- RuSnGe (space group F$\bar{4}$3m): PBEsol+DMFT electronic heat capacity coefficient 6.972 mJ/(mol K²)
- RuFeMn$_2$ (space group F$\bar{4}$3m): DFT (r2SCAN) energy above hull (E$_{hull}$) 108 meV atom⁻¹, atomisation energy per atom 4.35 eV/atom, electronic DOS g(E$_F$) 0.86 per eV per atom, Sommerfeld constant without mass enhancement 8.12 mJ/(mol K²), theoretical density 8.14 g/cm³
- Al2Te2Se (space group Imm2): r2SCAN+rVV10, quasi-harmonic to first order, at constant pressure, with the electrons' part, if any C$_P$ (r²SCAN, T = 300 K) 115.0 J/(mol K)
- melt-quenched amorphous Ge–As–Te–Se (17 at.% Ge, 31 at.% As, 23 at.% Te and 29 at.% Se): r2SCAN+rVV10 (remark: a learned potential made the glass) S$_{vib}$(300 K) 5.08 k_B per atom, energy of zero-point motion 25.5 meV atom⁻¹
- HfZnN$_2$ (space group P3m1): harmonic phonons in HSE06 (as a correction to r2SCAN's) HSE06 vibrational entropy S$_{vib}$ at 298 K 86.8 J/(mol K), heat capacity at 298 K in the harmonic approximation (HSE06) 77.2 J/(mol K), HSE06 ratio of the top to the bottom of the first phonon gap (1 if gapless) 1.08, highest Γ-point phonon frequency without LO-TO splitting (HSE06) 712 cm⁻¹, minimum phonon frequency ω$_{min}$ from the HSE06 hybrid functional (negative if imaginary, otherwise 0) 0 cm⁻¹, minimum Γ-point optical mode frequency with the HSE06 hybrid functional (imaginary modes negative) 93 cm⁻¹
- YCoC (space group P42/mmc): r2SCAN, quasi-harmonic to first order, at constant pressure, with the electrons' part, if any C$_P$ (r²SCAN, T = 300 K) 61.5 J/(mol K)
- Sn$_2$Ga$_2$In (space group P4/mbm): DFT (r2SCAN) energy above hull (E$_{hull}$) 172 meV atom⁻¹, atomisation energy per atom 2.75 eV/atom, electronic DOS g(E$_F$) 0.51 per eV per atom, Sommerfeld constant without mass enhancement 6.05 mJ/(mol K²), theoretical density 6.85 g/cm³, E$_{form}$ (SOC) 0.175 eV/atom
- Bi$_4$Mg$_2$SrBa (space group I4mm): r2SCAN+rVV10 energy above hull (E$_{hull}$) 12 meV atom⁻¹, atomisation energy per atom 3.02 eV/atom, electronic DOS g(E$_F$) 0.19 per eV per atom, Sommerfeld constant without mass enhancement 3.52 mJ/(mol K²), theoretical density 7.03 g/cm³, E$_{form}$ (SOC) -0.759 eV/atom
- Ni$_2$TaTeSe (space group Pnma): r2SCAN+rVV10 energy above hull (E$_{hull}$) 0.0 meV atom⁻¹, atomisation energy per atom 5.18 eV/atom, electronic DOS g(E$_F$) 0.52 per eV per atom, Sommerfeld constant without mass enhancement 6.15 mJ/(mol K²), theoretical density 9.08 g/cm³, E$_{form}$ (SOC) -0.502 eV/atom
- Zn$_{17}$Ce$_2$ (space group P6$_3$/mmc): DFT (r2SCAN) energy above hull (E$_{hull}$) 0.0 meV atom⁻¹, atomisation energy per atom 2.01 eV/atom, electronic DOS g(E$_F$) 0.34 per eV per atom, Sommerfeld constant without mass enhancement 15.2 mJ/(mol K²), theoretical density 7.64 g/cm³ [lab value: Zn17Ce2 (R-3m): Sommerfeld coefficient 160 mJ/(mol K²) (linear term extracted from paramagnetic state above 5 TN, specific heat)]
- Co$_2$CsS$_2$ (space group I4/mmm), (100) facet, d$_{slab}$ = 7.4 Å: PBEsol+DMFT electronic heat capacity coefficient 11.205 mJ/(mol K²)
- NbZrHf$_2$N$_4$ (space group Pmmm): PBEsol+DMFT electronic heat capacity coefficient 6.624 mJ/(mol K²)
- CaSr$_2$BaTe$_4$ (space group P2/m): r2SCAN+rVV10 phonon entropy S$_{ph}$(50 K) 64.0 J/(mol K), phonon entropy S$_{ph}$(100 K) 161.6 J/(mol K), phonon entropy S$_{ph}$(200 K) 287.2 J/(mol K), phonon entropy S$_{ph}$(298 K) 364.0 J/(mol K), phonon entropy S$_{ph}$(600 K) 502.4 J/(mol K), phonon entropy S$_{ph}$(1000 K) 604.0 J/(mol K)
- amorphous Al74Si18B8 oxynitride with 34% N: r2SCAN+rVV10 (remark: a learned potential made the glass) S$_{vib}$(300 K) 1.47 k_B per atom, energy of zero-point motion 98.7 meV atom⁻¹
- FeCr$_4$Nb$_5$ (space group P4/mmm): PBEsol+DMFT electronic heat capacity coefficient 24.66 mJ/(mol K²)
- LaO(O2) (space group Cmcm): DFT (r2SCAN) C$_V$,m at 50 K 16.4 J/(mol K), C$_V$,m at 100 K 40.8 J/(mol K), C$_V$,m at 200 K 69.2 J/(mol K), C$_V$,m at 298 K 80.8 J/(mol K), C$_V$,m at 600 K 93.2 J/(mol K), C$_V$,m at 1000 K 97.2 J/(mol K)